Simulation summary

DFT (r2SCAN) predicts that LiMnBO3 in P-6 (remark: other calculations of this phase find no net moment) has a net magnetic moment of 1.67 μB per formula unit.

r²SCANh predicts that CdAl16Sn7O32 in Pm has a net magnetic moment of 0.00 μB per formula unit.

DFT-PBEsol gives GdNi4In in F-43m a net magnetic moment of 6.97 μB per formula unit.

DFT (r2SCAN) predicts that ZrTiC2 in R-3m has a net magnetic moment of 0.00 μB per formula unit.

rev-vdW-DF2 predicts that 3R-WS2 has a net magnetic moment of 0.00 μB per formula unit.

DFT (r2SCAN) predicts that AgCd2InSb4 in Pc has a net magnetic moment of 0.00 μB per formula unit.

DFT (r2SCAN) predicts that Mn4Pt2ZnCu in C222 has a net magnetic moment of 0.08 μB per formula unit.

DFT (r2SCAN) predicts that LiVMoO6 in Cm has a net magnetic moment of 0.00 μB per formula unit.

r²SCAN+U predicts that LiCuCoF6 in P42nm has a net magnetic moment of 0.00 μB per formula unit.

WC gives L12 NiPt3 (remark: doubtful; other calculations of this phase find no net moment) a net magnetic moment of 1.07 μB per formula unit.

DFT (r2SCAN) gives MgSc5Nb6O24 in P-1 (remark: the magnetic order is undecided) a net magnetic moment of 1.00 μB per formula unit.

DFT-PBE predicts that V3PbC in Pm-3m has a net magnetic moment of 0.00 μB per formula unit.

r²SCANh gives Bi2Te4O11 in C2/c a net magnetic moment of 0.00 μB per formula unit.

DFT (r2SCAN) predicts that Li2CN2 in I4/mmm has a net magnetic moment of 0.00 μB per formula unit.

hybrid DFT (HSE06) gives LiGaSeS in Pna21 a net magnetic moment of 0.00 μB per formula unit.

r²SCAN+rVV10 gives CsC2N3 in P-62m a net magnetic moment of 0.00 μB per formula unit.

r²SCAN+rVV10 gives La6GeSe4 in Cmcm a net magnetic moment of 1.78 μB per formula unit.

DFT (r2SCAN) gives ScHfIr2 in Fm-3m a net magnetic moment of 0.00 μB per formula unit.

DFT (r2SCAN) predicts that Ca2RhZn6 in P-3m1 has a net magnetic moment of 0.00 μB per formula unit.

rev-vdW-DF2+SOC predicts that Pd3NiCu2 in P4/mmm has a net magnetic moment of 1.32 μB per formula unit.

r²SCAN0 gives Ba15TmHf16O48 in Cm (remark: 4f moments left out) a net magnetic moment of 0.00 μB per formula unit.

r²SCAN+U gives Ba2Cu2NiF12 in P-1 a net magnetic moment of 2.00 μB per formula unit.

DFT (r2SCAN) gives MnNiCuGa in F-43m a net magnetic moment of 4.10 μB per formula unit.

DFT (r2SCAN) gives Al2O3 in P21/c a net magnetic moment of 0.00 μB per formula unit.

DFT (r2SCAN) gives Y2Ni2Al in Immm a net magnetic moment of 0.00 μB per formula unit.

r²SCAN+U predicts that BaV10O15 in Cmce (remark: the magnetic order is undecided) has a net magnetic moment of 0.00 μB per formula unit.

DFT-PBEsol predicts that KFeCl3 in Pnma (remark: other calculations of this phase find no net moment) has a net magnetic moment of 4.0 μB per formula unit.

DFT (r2SCAN) predicts that Ga2Ge2AsTe in P-3m1 has a net magnetic moment of 0.00 μB per formula unit.

DFT (r2SCAN) gives CeMgAl4C4 in P-3m1 a net magnetic moment of 0.1 μB per formula unit.

DFT (r2SCAN) gives Zr3As in P42/n a net magnetic moment of 0.00 μB per formula unit.

DFT (r2SCAN) gives Ir3Co4 in I4/mmm (remark: other calculations of this phase find no net moment) a net magnetic moment of 9.11 μB per formula unit.

DFT (r2SCAN) predicts that Rb2CuVCl6 in P-3m1 (remark: doubtful) has a net magnetic moment of 2.0 μB per formula unit.